Calculated properties

tetragonal Th2Co2In in P4/mbm, No. 127 was studied in r2SCAN, where its formation energy per atom equals -0.2 eV/atom.

Within B3LYP, trigonal In2Al4As5Sb in P3m1, No. 156 is found to have a calculated direct gap Eg,dir of 1.582 eV.

Within r2SCAN, Rb3Ge2TaO8 in P-3m1 is found to have a distance to the convex hull of 30 meV atom⁻¹, a cohesive energy (E_coh) of 5.13 eV/atom, a mass density of 5.12 g/cm^3 and a formation energy per atom including spin-orbit coupling of -2.221 eV/atom.

Within r²SCAN shifted to the HSE06 gap, CaY2ZrO6 in R3 is found to have a lowest photon energy with direct absorption coefficient α_dir ≥ 1 μm⁻¹ of 6.36 eV, a calculated offset of the absorption onset above the band gap of 0.13 eV, a lowest photon energy with direct absorption coefficient α_dir ≥ 10 μm⁻¹ of 6.40 eV, an α_direct at λ = 589 nm of 0.00 per μm and an ideal solar cell efficiency η (thickness L = 0.5 μm, direct absorption) of 0.0 %.

Within SevenNet-l3i5 (machine-learned potential), an Au-on-Ni substitution (next to 4 Mo and 8 Pt) in monoclinic MoPt4Ni3 in C2/m, No. 12 (1-in-12 replacement) is found to have a substitution energy E_sub of 1.5 eV.

Within r²SCAN+U, cubic Fe2In2O7 in Fd-3m, No. 227 is found to have a number of electrons in occupied 2p states per O atom of 4.9 and an O 2p-band center vs. EF (occupied states) of -3.41 eV.

cubic La7Te8 in Fm-3m, No. 225 was studied in r2SCAN, where its Allen-Dynes logarithmic average frequency ωln calculated with the r2SCAN functional equals 9.6 meV and its λep⟨(ħω)²⟩ equals 34 meV².

rhombohedral K6NpO6 in R-3, No. 148 was studied in r²SCAN+U, where its electric field gradient Vzz at K equals -4.52 ×10²¹ V/m², its ηQ(K) equals 0.94, its K quadrupolar coupling magnitude equals 6.59 MHz, its max. NQR freq. (K) equals 3.75 MHz, its electric field gradient Vzz at O equals 3.08 ×10²¹ V/m² and its ηQ(O) equals 0.27.